Calculated properties

crystal; space group; case; method; remark; defect formation energy at mid-gap [eV]
ScVTe2O8; P2_1/c, monoclinic; Zr_Sc, growth conditions giving the lowest defect formation energy; r2SCAN+rVV10 with HSE06 band edges; further charges may be stable; -0.18
fergusonite YNbO4; C2/c, monoclinic; V_O, 8f site at (0.25, 0.47, 0.2), most favorable growth conditions for the defect; r2SCAN with HSE06 band edges; further charges may be stable; -0.24
InS; R3m; In vacancy, site 3a at 0 0 0, in the growth that favours it most; r2SCAN+rVV10 with HSE06 band edges; further charges may be stable; 2.31
PtO2N2; R-3m, rhombohedral; C_O, at the chemical potentials of the host's decomposition phases; r2SCAN+rVV10 with HSE06 band edges; further charges may be stable; 4.80